First-principles data

Ca3CuIn3Sn2 (space group #189) by r²SCAN → unscreened Drude plasma energy 3.22 eV, lowest principal unscreened plasma frequency 3.00 eV, position of the lowest plasmon resonance 11.95 eV, localized surface plasmon resonance quality factor −ε1/ε2 at 633 nm 0.31, solar absorptance at zero transmittance 40 %, visible light transmission (VLT) through a 10 nm film 19 %
CaSi2Zn2 (space group #139) by r²SCAN → unscreened Drude plasma energy 4.17 eV, lowest principal unscreened plasma frequency 3.50 eV, position of the lowest plasmon resonance 14.45 eV, solar absorptance at zero transmittance 50 %, visible light transmission (VLT) through a 10 nm film 18 %, bandwidth of hyperbolic dispersion 0.01 eV